We ran r2SCAN+rVV10 on Ba5Sb2O2 [P4/mmm] (remark: without LO-TO splitting) and found that its highest phonon wavenumber at q = 0 (without LO–TO splitting) is 359 cm^-1.